Computed values

AgZnP (space group F-43m) | hybrid DFT (HSE06) | unit cell volume (Z = 4) 214.9 Å³
AlInS6Si2 (space group No. 149) | r2SCAN+D3(BJ) | unit cell volume 205.7 Å³ | number of formula units Z 1
Cd2STe3Zn2 (space group No. 5) | DFT (r2SCAN) | unit cell volume 465.4 Å³ | number of atoms in the cell 16
ZnAl2SnSb4 (space group I-4) | r2SCAN+rVV10 | unit cell volume (Z = 2) 481.4 Å³
C2SiW (space group No. 186) | r2SCAN+rVV10+SOC | unit cell volume 92.52 Å³ | number of formula units Z 2
Cu3N3Nb2S (space group No. 1) | r2SCAN+rVV10 | unit cell volume 859.0 Å³ | number of formula units Z 8 | volume per atom 11.93 Å³
As3Au5CaNi (space group No. 1) | DFT (r2SCAN) | unit cell volume 378.2 Å³ | number of atoms in the cell 20
HfMgO4Sn (space group No. 74) | DFT (r2SCAN) | unit cell volume (Z = 4) 388.7 Å³